[r²SCAN] WCaBa2N4 [Pbca]: V_zz at the Ca nucleus = 3.03 ×10²¹ V/m², asymmetry parameter of the electric field gradient at Ca = 0.79, Ca quadrupolar coupling constant C_Q (absolute value) = 2.99 MHz, highest nuclear quadrupole resonance frequency of calcium = 0.597 MHz, V_zz at the W nucleus = -10.2 ×10²¹ V/m², asymmetry parameter of the electric field gradient at W = 0.62
[r²SCAN] MnP-type rhodium monogermanide: ρ_calc = 9.63 g/cm^3, E_hull (compound itself excluded from the hull) = -59 meV per atom, cohesive energy (E_coh) = 5.21 eV/atom, Fermi-level density of states = 0.46 per eV per atom [measured: density 9.7 g/cm³ (experimental, not X-ray)]
[r²SCAN] ZrNb2Fe9 [P3m1], (01-13) surface: surface energy = 2.52 J/m^2
[r²SCAN] Pt5Pd5Cr2 [C2/m]: formation energy from the elements = -0.20 eV/atom
[r²SCAN] TiS [P63/mmc], at 300 K: 3rd-order/2nd-order force ratio in percent for thermal displacements with classical statistics = 16, four-phonon scattering as a percentage of all scattering of heat-carrying phonons = 5, percentage contribution of tunneling to thermal conductivity = 1
[HSE] tetragonal magnesium difluoride, lithium dopant on a magnesium site (remark: further charges may be stable): trap level E_t − E_v (0/+) = 0.45 eV, trap depth E_c − E_t (0/+) = 9.03 eV, trap level E_t − E_v (-/0) = 0.92 eV, trap depth E_c − E_t (-/0) = 8.55 eV
[GGA-PBEsol] NiVLa2O6 [R-3] (remark: not the ground state): cell volume per atom = 11.5 Å3/atom
[r2SCAN with independent particles and HSE06's gap] Ta3LaO6 [P6_322], gap: HSE06, wavelength: 589, thickness: 500: spread in the absorption edge across light polarizations = 0.10 eV, α(589 nm) = 0.00 per μm, theoretical maximum solar cell efficiency for a film 500 nm thick = 8.8 %, independent-particle electronic dielectric constant = 7.12
[r²SCAN] Cu2MgCaSi2 [P-3m1]: stiffness coefficient c11 = 201 GPa, stiffness coefficient c12 = 46.4 GPa, stiffness coefficient c13 = 38.6 GPa, stiffness coefficient c33 = 109 GPa, stiffness coefficient c44 = 42.9 GPa, stiffness coefficient c14 = 8.4 GPa
[HSE] MgBeS2 [I-42d]: electronic contribution to the dielectric constant = 4.34, refractive index = 2.08, linear birefringence = 0.003, reflectance in the transparent region below the gap = 0.123, α_e = 9.12 Å³ per formula unit
[r²SCAN] V3CP [Cmcm]: mean phonon frequency ⟨ω⟩ for V atoms = 249 cm-1, mean phonon frequency ⟨ω⟩ for C atoms = 613 cm-1, mean phonon frequency ⟨ω⟩ for P atoms = 347 cm-1
[r²SCAN] Ag2SrSiSeS3 [P1]: highest LO frequency of the IR-active modes = 536 cm-1
[r²SCAN] AlCuTm [P-62m]: electron-phonon coupling strength = 0.39, percentage of the electron-phonon coupling constant λ from the three lowest branches = 24 %, SC transition temperature with 4f magnetism ignored = 0.23 K, superconducting transition temperature from an anisotropic calculation without 4f moments = 0.28 K, T_c (McMillan, no 4f moments) = 0.27 K, critical temperature T_c from the Allen–Dynes formula with the 4f electrons treated as nonmagnetic = 0.27 K
[r²SCAN] Mo4NbSi [Amm2], +2% uniaxial strain along [001]: unit-cell parameter a = 3.215 Å, b lattice parameter = 4.306 Å, c-axis length = 13.44 Å, ρ_calc = 9.010 g/cm^3, ⟨d_NN⟩ = 2.686 Å, shortest Si nearest-neighbour distance = 2.688 Å
[r²SCAN] ordered Hg0.5Zn0.5Te [Pna2_1], neutral mercury vacancy defect, 32-atom cell, from the pure elements: defect formation enthalpy ΔH_f = 1.80 eV
[PET-OMat-S (machine-learned potential)] HgMg2N2 [I4/mmm]: lowest optical-branch frequency at the BZ center (negative for an imaginary mode) = 111.5 cm-1